BeMo2O2(P2O7)2 in P-421c by r2SCAN+U -> unit cell volume 765.9 Å³, number of atoms in the cell 46
InBr (indium(I) bromide) in Cmcm by B3LYP (remark: it relaxed far from the starting structure) -> unit-cell volume 508.4 Å³, number of formula units Z 4
Sn4SeS3 in Pm-3m by revTPSS -> unit cell volume 199.5 Å³, number of formula units Z 1, volume per atom 24.94 Å³
Hf2Pt2GeSn in R3m by r²SCAN -> volume of the unit cell (hexagonal axes, 18 atoms) 365.4 Å³, volume per atom 20.30 Å³
intermetallic ZrPd2Au in I4/mmm by r2SCAN+SOC -> cell volume V 133.4 Å³, number of atoms in the cell 8
strontium zirconium tin oxide (Sr2ZrSnO6) in P4/mmm by MACE-MPA-0 (machine-learned potential) -> cell volume V 143.2 Å³, number of formula units Z 1
thallium selenide (Tl5Se2) in R-3m by GGA-PBEsol -> unit cell volume (hexagonal axes) 628.7 Å³, number of formula units Z 3
intermetallic CoIrNi4Cu2 in I4/mmm by r²SCAN -> conventional cell volume 181.0 Å³, number of atoms in the cell 16, volume per atom 11.31 Å³
silver copper indium telluride (AgCu3In4Te8) in P1 by r2SCAN+rVV10 -> cell volume 490.7 Å³, number of formula units Z 1
InAlBP3 in Pmn21 by r²SCAN -> conventional cell volume (12 atoms) 224.6 Å³
SnBrCl in Pnma by r²SCAN -> conventional cell volume 363.8 Å³, number of atoms in the cell 12
calcium copper lead phosphide (Ca3Cu2Pb2P4) in P-3m1 by vdW-DF3-opt2 -> unit-cell volume (Z = 1) 244.0 Å³